{"formula": "monoclinic lithium gold oxide Li5AuO4", "sg": "C2/m, #12", "xc": "r2SCAN meta-GGA", "volume [Å3/atom]": 10.2}